Calculated properties

compound	space group	system	method	remark	result
monoclinic Sc₈CoAg₂ intermetallic	C2/m, monoclinic	-	r²SCAN	-	mean spins with what they induce (Co) 0.88 μB
In8SnO8	Fm-3m	-	r²SCAN	-	volume 17.7 Å³/atom
tetragonal MgBeSn₂P₄ (magnesium beryllium tin phosphide)	I-4, tetragonal	aluminum replacing magnesium, at the allowed chemical potentials that minimize its formation energy	r²SCAN with HSE06 band edges	-	formation energy with Fermi level at valence band top (charge +1) -0.92 eV; formation energy with Fermi level at valence band top (charge 0) 0.93 eV
tetragonal NaO₄RbSe	I-4, tetragonal	-	PBEsol	-	mean electron mass 0.65 m_e
orthorhombic B₂C₂Sc	Pbam, orthorhombic	-	r²SCAN	-	resistivity times mean free path along worst axis 23.1 ×10⁻¹⁶ Ω m²
monoclinic Ca₃BiP (calcium bismuth phosphide)	P2₁/m, monoclinic	-	r²SCAN shifted to the HSE06 gap + spin-orbit coupling	-	refractive index at 589 nm (along b) 3.22; refractive index at 589 nm (at 8° from a) 3.53; refractive index at 589 nm (nearly perpendicular to the ab plane) 3.81
monoclinic SSc₄Te₅	C2/m, monoclinic	-	r²SCAN+rVV10	-	states at the Fermi level per eV per atom of its element (Sc 3d) 0.15; states at the Fermi level per eV per atom of its element (Te 5s) 0.002; states at the Fermi level per eV per atom of its element (Te 5p) 0.25; states at the Fermi level per eV per atom of its element (S 3p) 0.027
tetragonal Hg₂Cd₂ZnSe₅ (mercury cadmium zinc selenide)	I-4m2, tetragonal	(100) surface, Hg₂Cd₂ZnSe₅-terminated, with Hg₂Cd₂ZnSe₅ beneath	r²SCAN+rVV10	-	outer atoms move out from slab middle (Hg) -0.53 Å; outer atoms move out from slab middle (Cd) -0.55 Å; outer atoms move out from slab middle (Zn) -0.58 Å
rhombohedral AgBiP₂Se₆	R-3, rhombohedral	phosphorus monovacancy, Wyckoff 6c, x = 0, y = 0, z = 0.22, in the chemical potential limit that most favors the defect	r²SCAN+rVV10 with HSE06 band edges	further charges may be stable	formation energy with Fermi level at valence band top (charge +1) 0.59 eV; formation energy with Fermi level at valence band top (charge 0) 1.54 eV; formation energy with Fermi level at valence band top (charge -1) 2.44 eV; formation energy with Fermi level at valence band top (charge -2) 4.01 eV; formation energy with Fermi level at valence band top (charge -3) 5.17 eV
Ca2MgZn3Sn4	P-4m2	119Sn Mössbauer spectrum	r²SCAN	-	mean isomer shift against CaSnO3 or SnO2 2.01 mm/s
trigonal Pb₃Au₂Hg₂Sb₄ (lead gold mercury antimonide)	P-3m1, trigonal	-	PBEsol	doubtful: the average over energy may be far from the value at the Fermi level itself, and can even change the other way	density of states within about 0.4 eV of the Fermi level 0.354 states/eV per atom
orthorhombic Ba₃Cs₂O₁₄P₄	P2₁2₁2₁, orthorhombic	-	r²SCAN	-	energy of formation -2.85 eV/atom
cubic CaLaNi₄ intermetallic	F-43m, cubic	-	r²SCAN	metallic, and in good metals electrons carry most of the heat	bulk over shear modulus 2.97; longitudinal sound speed 4.53 km/s; transverse sound speed 2.19 km/s; mean sound speed 2.46 km/s; Debye temperature 293 K; minimum lattice thermal conductivity 0.79 W/(m K)
trigonal Ti₄NbN₄ (titanium niobium nitride)	P3m1, trigonal	-	r²SCAN	-	computed band gap 0.00 eV
C14H13AgBF4N5	P-1	(001) surface, ending in H (out of CH) over H (out of AgH), Ag (out of AgH), C (out of CH) and C, from the bulk band edges	r²SCAN+rVV10	-	surface ionization energy 5.11 eV
Sr2Ta2O7	C2/m	-	r²SCAN	-	electron mass (along a) 1.1 m_e; electron mass (normal to the ab plane) 7.3 m_e; electron mass (along b) 15 m_e
triclinic CaLa₂CrO₆ (calcium lanthanum chromium oxide)	P-1, triclinic	-	r²SCAN+U	-	mean spins with what they induce (Cr) 2 μB
Y5Al2Sb	I4/mcm	-	r²SCAN	-	field gradient Vzz (Sb) 1.43 ×10²¹ V/m²; field gradient's asymmetry (Sb) 0.00; quadrupole coupling size (Sb) 18.7 MHz
RbLiPa2S5	I4/mcm	-	HSE06	-	computed band gap 0.83 eV
tetragonal Hg₂InLiS₂Se₂	P-4, tetragonal	+2% equibiaxial strain in (001)	r²SCAN	-	mean electron mass 0.14 m_e
monoclinic AuSO₄ (gold(II) sulfate)	C2/c, monoclinic	-	r²SCAN shifted to the HSE06 gap	-	refractive index at 589 nm (along b) 1.89; refractive index at 589 nm (nearly perpendicular to the bc plane) 2.00; refractive index at 589 nm (at 4° from c) 2.23
chalcopyrite magnesium germanium diarsenide	-	-	HSE06	-	computed least direct gap 1.51 eV
orthorhombic BaPt₂Ga₄ intermetallic	Immm, orthorhombic	-	r²SCAN	-	plasma frequency 5.11 eV; rms Fermi velocity 7.59 ×10⁵ m/s; resistivity times mean free path 15.3 ×10⁻¹⁶ Ω m²; lowest plasma frequency 4.01 eV; highest plasma frequency 6.50 eV; resistivity times mean free path along best axis 10.1 ×10⁻¹⁶ Ω m²
tetragonal Hf₅Ni₃ intermetallic	P4/mmm, tetragonal	-	PBEsol	-	energy of formation -0.34 eV/atom
monoclinic Ag₂AlGaS₂Se₂	C2, monoclinic	temperature: 300	Boltzmann equation in the hybrid HSE06	-	mean lattice thermal conductivity at 300 K by the Boltzmann equation in HSE06 0.997 W/(m K); lattice thermal conductivity in its worst direction at 300 K by the Boltzmann equation in HSE06 0.91 W/(m K); ratio of the best direction's lattice thermal conductivity to the worst's at 300 K by the Boltzmann equation in HSE06 1.25; mean width of the phonons, as a share of their frequency, at 300 K by the Boltzmann equation in HSE06 4.10 %; share of the lattice thermal conductivity that is tunnelling between modes at 300 K by the Boltzmann equation in HSE06 11.02 %
tetragonal La₂Ru intermetallic	P4₂/mnm, tetragonal	-	r²SCAN	-	interband ε2 (0.5 eV) 31; interband ε2 (0.75 eV) 43; interband ε2 (1 eV) 35; interband ε2 (1.25 eV) 42; interband ε2 (1.5 eV) 35; interband ε2 (2 eV) 21
rhombohedral Li₄Pa₃PuS₈ (lithium protactinium plutonium sulfide)	R-3m, rhombohedral	-	HSE06	-	computed band gap 0.00 eV
orthorhombic PaNi intermetallic	Cmcm, orthorhombic	-	r²SCAN	-	volume 18.3 Å³/atom
monoclinic KBaRhO₃ (potassium barium rhodium oxide)	C2/m, monoclinic	-	r²SCAN shifted to the HSE06 gap	-	computed onset above band gap 0.34 eV; onset of direct absorption at 10 per μm 2.92 eV; direct absorption at 589 nm 0.21 per μm; efficiency of an ideal solar cell 0.5 μm thick by direct absorption 12.4 %
tetragonal AsGaIn₂P₂	I-4m2, tetragonal	-	optB86b-vdW	-	computed band gap 0.25 eV
hcp iridium	P6₃/mmc, hexagonal	+1.2% equibiaxial strain in (11-20)	MEAM (force field)	without LO-TO splitting	top optical phonon 261 cm-1
BiSeI	Pnma	-	r²SCAN + spin-orbit coupling	The undoped crystal's own electrons and holes change the coefficient by 10 μV/K or more up to 10¹⁸ per cm³ at 900 K, and the second set's often at heavier doping and lower temperature too. Those values hang on the gap, and on giving electrons and holes the same relaxation time. r2SCAN usually makes a gap too narrow. HSE06 gives these bands a gap of 1.39 eV	undoped Seebeck coefficient (600 K) -313 μV/K; undoped Seebeck coefficient (900 K) -254 μV/K